Computed values

When ScTi (Pbcm) is calculated with r2SCAN meta-GGA, the magnetic moment is 0.00 μB per formula unit. When NO2Br (Pmmn) is calculated with r2SCAN+D4, the magnetic moment is 0.00 μB per formula unit. We ran r2SCAN meta-GGA on Ti2FeCo5 (P4/mmm) and found that its magnetic moment is 8.39 μB per formula unit. We ran r2SCAN meta-GGA on Ta3W2Os (P-3m1) and found that its magnetic moment is 0.00 μB per formula unit. When Sr2BiSbO6 (R-3) is calculated with r2SCAN meta-GGA, the magnetic moment is 0.00 μB per formula unit. We ran r2SCAN meta-GGA on Zr2Ge (Pnma) (remark: the magnetic order is undecided) and found that its magnetic moment is 0.69 μB per formula unit. When Gd2TeI2 (R-3m) is calculated with r2SCAN+rVV10, the magnetic moment is 0.00 μB per formula unit. When Ba2YCu4O8 (Cmmm) is calculated with rev-vdW-DF2, the magnetic moment is 0.00 μB per formula unit.